First-principles data

crystal  symmetry  system  functional  γ [mJ/(mol K²)]
ordered Hf0.25Zr0.75Co  #47  -  PBEsol+DMFT  8.520
Co3Ni4  #12  -  PBEsol+DMFT  163.73
Ti2CO  #160  -  PBEsol+DMFT  2.576
Co3Ni  #194  at 8 GPa  PBEsol+DMFT  75.88
Co4AlIn2Ge  #47  -  PBEsol+DMFT  49.264
Ti8FeRuPd2  I4/mmm  -  PBEsol+DMFT  23.18
Zr3PtNiAgAl3  #190  -  PBEsol+DMFT  9.783
NbCo2NiSi5  #156  +0.5% uniaxial strain along [1-100]  PBEsol+DMFT  5.121